HSE run on Na2Al2As3 (P2_1/c), -1.2% equibiaxial strain in (010) finished: longest Al–neighbour distance in the first coordination sphere = 2.568 Å, strain perpendicular to the (010) plane = 0.582 %
GGA-PBEsol run on GaAl5As6 (Pmm2), -1.2% equibiaxial strain in (001) finished: longest Al–neighbour distance in the first coordination sphere = 2.451 Å, strain perpendicular to the (001) plane = 1.184 %
r²SCAN run on kyanite (Al2SiO5) (P-1), -2.4% biaxial strain in the (100) plane finished: longest Al–neighbour distance in the first coordination sphere = 1.980 Å, strain perpendicular to the (100) plane = 1.305 %
r²SCAN run on Ir2Rh4Al3Ga3 (Pmmm), +1.6% uniaxial strain along [100] finished: longest Al–neighbour distance in the first coordination sphere = 2.604 Å, average Poisson strain = -0.607 %